{"compound": "VCr3B2", "space_group": "Fmm2", "system": "+1.6% uniaxial strain along [001]", "method": "rVV10", "volume [Å³/atom]": 9.8}
{"compound": "ordered Sc0.5Ga0.5N", "space_group": "P3m1", "system": "-3% uniaxial strain along [1-100]", "method": "HSE06", "volume [Å³/atom]": 12.8}